Simulation summary

With r²SCAN+rVV10, we obtain for Cs3HgCd2Br9 in P-3m1 a theoretical least direct gap with spin-orbit coupling of 0.66 eV.
Calculations on TlIn2GaCl6 in R3 with r²SCAN+rVV10 yield a theoretical least direct gap with spin-orbit coupling of 2.68 eV.
Calculations on BePtF6 in R-3 with r²SCAN yield a theoretical least direct gap with spin-orbit coupling of 2.78 eV.
With r²SCAN+rVV10, we obtain for Li3Tl3HgBr8 in R-3m a theoretical least direct gap with spin-orbit coupling of 2.08 eV.